DFT results

Formula; Space group; Functional; Result
Tl8HgS4; R-3m; r²SCAN+rVV10; "cell volume V (hexagonal axes) 1232 Å³; number of formula units Z 3"
Ti3S4SeTe; P3m1; r²SCAN+D3(BJ); "volume of the unit cell 186.1 Å³; number of formula units Z 1"
VMo2C2; R-3m; PET-OMat-S (machine-learned potential); "unit cell volume (hexagonal axes) 167.0 Å³; number of formula units Z 3"
TaFeRuPt; Pmmm; r2SCAN; unit cell volume (Z = 1) 58.12 Å³
Ca16Mg7WBi16; P1; r²SCAN+rVV10; "unit-cell volume 1227 Å³; number of formula units Z 1"
Sn4GeSiO8; P3m1; PBEsol; "volume of the unit cell 223.5 Å³; number of atoms in the cell 14"
Heusler Pd2HfAl; Fm-3m; B3LYP; "unit cell volume 270.2 Å³; number of atoms in the cell 16"
CsGdTe4; P4/nbm; r²SCAN+rVV10; cell volume V (Z = 2) 445.9 Å³
La3NiGa3Ge2; P-62m; r2SCAN; unit cell volume (9 atoms) 199.8 Å³
gadolinium orthoferrite (GdFeO3); -; r2SCAN; "volume of the conventional unit cell 229.4 Å³; number of atoms in the cell 20"
titanium monotelluride (TiTe); P-6m2; HSE06; unit cell volume (2 atoms) 41.31 Å³
HgZn3Se4; Cm; PBE; "conventional cell volume (16 atoms) 404.7 Å³; volume per atom 25.29 Å³"
cubic cesium hafnium bromide; -; PET-MAD-S 1.6 (machine-learned potential); unit-cell volume (Z = 4) 1301 Å³
cubic scandium oxide; -; B3LYP; unit cell volume (Z = 16) 968.8 Å³
Ti4MoCo; Amm2; r2SCAN; unit cell volume (12 atoms) 184.7 Å³
lanthanum copper oxysulfide (LaCuOS); Cmme; PBEsol; "unit-cell volume 281.5 Å³; number of formula units Z 4; volume per atom 17.60 Å³"
TiSiC2; P3m1; PBEsol; unit cell volume (Z = 1) 46.12 Å³
NaZn4N3; R-3m; r2SCAN; "cell volume V (hexagonal axes) 290.2 Å³; number of formula units Z 3; volume per atom 12.09 Å³"
CuAgHgSiTe4; I-4; PET-OMat-S (machine-learned potential); "volume of the unit cell (16 atoms) 488.7 Å³; volume per atom 30.54 Å³"
Hg3S2Se; P-4m2; PET-OMat-S (machine-learned potential); "volume of the conventional unit cell (Z = 2) 338.7 Å³; volume per atom 28.22 Å³"
CaYSe2; P4/mmm; PBEsol; volume of the conventional unit cell (Z = 1) 95.09 Å³
Mg2TiN2; P-3m1; r²SCAN+rVV10; "volume of the conventional unit cell 59.90 Å³; number of formula units Z 1; volume per atom 11.98 Å³"
LaNiPtAl5; Imm2; r2SCAN; "unit cell volume 286.1 Å³; number of atoms in the cell 16"
Cd3ZnS2Se2; Pmm2; PET-OMAD-S (machine-learned potential); "volume of the unit cell 198.8 Å³; number of formula units Z 1; volume per atom 24.86 Å³"